Simulation summary

According to optB88-vdW, PoAl2S4 (space group I4/m) has a unit cell volume (Z = 2) of 332.8 Å³.
At the DFT-r2SCAN level, CaAl2HfO6 (space group Pbcn) shows a unit cell volume (Z = 4) of 497.2 Å³.
According to DFT-PBEsol, Ti2NiCN2 (space group P3m1) has a unit cell volume of 58.72 Å³ and a number of atoms in the cell of 6.
According to DFT-PBE, Gd2PdAu (space group Fm-3m) has a unit cell volume (16 atoms) of 373.6 Å³ and a volume per atom of 23.35 Å³.
According to DFT-r2SCAN, Rb2NaBiF6 (space group P21/c) has a unit cell volume (20 atoms) of 361.2 Å³ and a volume per atom of 18.06 Å³.
At the DFT-r2SCAN level, ordered Sn0.5Ge0.5S1.5Se0.5 (space group P1) shows a unit cell volume (6 atoms) of 165.3 Å³.
At the PET-OMAD-S (machine-learned potential) level, Sc2ZnAl (space group Cmmm) shows a unit cell volume (Z = 2) of 147.2 Å³ and a volume per atom of 18.40 Å³.
According to DFT-HSE06, TaIrRuAl (space group R3m) has a unit cell volume (hexagonal axes) of 176.3 Å³, a number of atoms in the cell of 12 and a volume per atom of 14.69 Å³.
According to r²SCAN+U+rVV10, Fe3VO6 (space group Pna21) has a unit cell volume (Z = 4) of 423.6 Å³ and a volume per atom of 10.59 Å³.
At the DFT-r2SCAN level, NaAgAl2S2Te2 (space group C2) shows a unit cell volume of 420.3 Å³ and a number of atoms in the cell of 16.
At the DFT-PBEsol level, Ti3CN (space group R3m) shows a unit cell volume (hexagonal axes, 15 atoms) of 169.9 Å³ and a volume per atom of 11.33 Å³.
At the DFT-PBEsol level, HgGa2S2Se2 (space group C2) shows a unit cell volume of 332.2 Å³ and a number of formula units Z of 2.
At the DFT-r2SCAN level, Ag2Mg(CO3)2 (space group C2/m) shows a unit cell volume of 243.8 Å³ and a number of atoms in the cell of 22.
At the DFT-r2SCAN level, Y3Pd2Au3 (space group P4/mmm) shows a unit cell volume of 165.9 Å³ and a number of atoms in the cell of 8.
At the r²SCAN+U level, Ca2FeAsO6 (space group P4mm) shows a unit cell volume (Z = 1) of 119.8 Å³.
According to DFT-PBEsol, Zr3O (space group P6322) has a unit cell volume of 139.4 Å³ and a number of atoms in the cell of 8.
At the DFT-r2SCAN level, sphalerite (ZnS) shows a unit cell volume of 156.3 Å³ and a number of atoms in the cell of 8.
At the GFN1-xTB (tight binding) level, ordered In0.25Ga0.75P (space group Cm) shows a unit cell volume (16 atoms) of 370.7 Å³ and a volume per atom of 23.17 Å³.
At the r²SCAN+D3(BJ) level, CCl3F3Sn (space group C2/m) shows a unit cell volume of 754.0 Å³ and a number of atoms in the cell of 32.
According to DFT (LDA), CaMgAuSi2 (space group I-4m2) has a unit cell volume of 184.2 Å³ and a number of atoms in the cell of 10.
At the DFT-PBEsol level, Sn4Si9C (space group Cm) shows a unit cell volume of 598.3 Å³ and a number of formula units Z of 2.
At the r²SCAN+rVV10 level, CoF3 (space group Imma) shows a unit cell volume of 485.4 Å³, a number of formula units Z of 8 and a volume per atom of 15.17 Å³.
At the r²SCAN+rVV10 level, URuB4 (space group Cmmm) shows a unit cell volume of 238.8 Å³ and a number of formula units Z of 4.
At the r²SCAN+rVV10 level, Rb2CuAuS2 (space group C2/m) shows a unit cell volume (Z = 2) of 367.7 Å³.
According to DFT-r2SCAN, Gd3O4 (space group P21/c) has a unit cell volume (Z = 8) of 960.4 Å³.
According to DFT-r2SCAN, Li2ScPaS4 (space group P2/m) has a unit cell volume of 154.6 Å³ and a number of formula units Z of 1.
According to SevenNet-l3i5 (machine-learned potential), Co13Ir3 (space group P4/mmm) has a unit cell volume of 185.7 Å³, a number of atoms in the cell of 16 and a volume per atom of 11.61 Å³.
According to PET-MAD-S 1.6 (machine-learned potential), GeC (space group P42/mnm) has a unit cell volume (Z = 4) of 100.3 Å³ and a volume per atom of 12.54 Å³.
At the DFT-PBEsol level, Rb2CuAuBr6 (space group I4/mmm) shows a unit cell volume of 600.9 Å³ and a number of atoms in the cell of 20.
According to DFT-r2SCAN, Fe8Ru3Ir5 (space group Pm-3m) has a unit cell volume (Z = 1) of 212.3 Å³.
At the vdW-DF-C09 level, ordered GaAlTe1.5Se1.5 (space group Cm) shows a unit cell volume (20 atoms) of 520.6 Å³.
According to DFT-r2SCAN, Ba2Ca(BO3)2 (space group R-3m) has a unit cell volume (hexagonal axes, 33 atoms) of 456.4 Å³.